Simulation summary

At the PET-OMAD-S (machine-learned potential) level, Ba1 Cl1 I1 (P4/nmm) shows a cell volume V (Z = 2) of 205.5 Å³.

According to PET-OMat-S (machine-learned potential), Ag2 Ge1 S3 (Cmc2₁) has a unit cell volume (24 atoms) of 550.3 Å³.

At the DFT (PBEsol) level, the rubidium lithium platinum fluoride RbLiPtF₆ (P312) shows a cell volume (Z = 1) of 149.1 Å³.

At the rigid-ion Morse (force field) level, the strontium titanium zirconium oxide Sr₃Ti₂ZrO₉ (P4/mmm) shows a volume of the conventional unit cell of 194.1 Å³, a number of atoms in the cell of 15 and a volume per atom of 12.94 Å³.

According to CHGNet 0.3.0 (machine-learned potential), Bi1 O7 Sb1 Y2 (Imma) has a conventional cell volume (44 atoms) of 621.5 Å³.

According to DFT (r2SCAN), the sodium terbium hafnium oxide NaTbHf₂O₆ (Imm2) has a unit cell volume (Z = 2) of 255.4 Å³.

At the DFT (r2SCAN) level, the barium copper arsenide BaCuAs (P6̄m2) shows a cell volume of 225.7 Å³, a number of atoms in the cell of 9 and a volume per atom of 25.08 Å³.

At the HSE06+D3(BJ) level, Mo3 S2 Se6 Sn1 (P3m1) shows a cell volume V of 231.7 Å³ and a number of atoms in the cell of 12.

According to DFT (PBEsol), the zirconium molybdenum nitride ZrMoN₂ (P6̄m2) has a conventional cell volume of 42.79 Å³, a number of formula units Z of 1 and a volume per atom of 10.70 Å³.

According to r²SCAN+rVV10, the cesium cadmium telluride Cs₂Cd₃Te₄ (Ibam) has a cell volume V of 1365 Å³ and a number of formula units Z of 4.

At the MACE-MPA-0 (machine-learned potential) level, the barium ruthenium oxide Ba₃RuO₆ (C2/m) shows a cell volume of 347.6 Å³ and a number of formula units Z of 2.

At the DFT (r2SCAN) level, Na3 O1 Sb1 (P1̄) shows a volume of the unit cell of 682.5 Å³ and a number of atoms in the cell of 30.

At the r²SCANh level, Mg2Ga2Te5 (P-3m1) shows a unit cell volume of 273.5 Å³, a number of atoms in the cell of 9 and a volume per atom of 30.39 Å³.

According to DFT (r2SCAN), ScHfGe4 (Amm2) has a unit-cell volume (Z = 2) of 216.5 Å³.

According to DFT (r2SCAN), the potassium lithium bismuth oxide KLiBi₂O₆ (R3m) has a cell volume (hexagonal axes) of 445.7 Å³ and a number of atoms in the cell of 30.

According to r²SCAN+rVV10, the calcium gallium bromide CaGa₂Br₄ (C2/m) has a conventional cell volume of 412.3 Å³ and a number of atoms in the cell of 14.

According to PET-OMAD-S (machine-learned potential), the copper bismuth sulfide CuBiS₂ (Amm2) has a conventional cell volume of 156.0 Å³, a number of formula units Z of 2 and a volume per atom of 19.50 Å³.

At the vdW-DF-C09 level, intermetallic TiAg₂ (P4/nmm) shows a unit cell volume of 99.57 Å³, a number of formula units Z of 2 and a volume per atom of 16.60 Å³.

According to DFT (PBEsol), Hg3 S3 Se2 Zn2 (R3m) has a unit-cell volume (hexagonal axes) of 726.2 Å³, a number of formula units Z of 3 and a volume per atom of 24.21 Å³.

According to DFT (r2SCAN), RaPt2S4 (P21/m) has a unit cell volume (14 atoms) of 326.8 Å³.

According to r²SCAN+rVV10, kesterite-type copper zinc tin sulphide has a unit cell volume of 313.3 Å³ and a number of atoms in the cell of 16.

At the DFT (r2SCAN) level, the thallium lanthanum tungsten oxide TlLaW₂O₈ (P2) shows a unit cell volume (48 atoms) of 693.1 Å³ and a volume per atom of 14.44 Å³.

According to SevenNet-0 (machine-learned potential), the palladium platinum silicide Pd₃PtSi₈ (Pm3̄m) has a unit-cell volume (12 atoms) of 198.3 Å³.

According to DFT (PBEsol), intermetallic Cr₃Bi₂ (R3̄m) has a unit cell volume (hexagonal axes, Z = 6) of 536.8 Å³.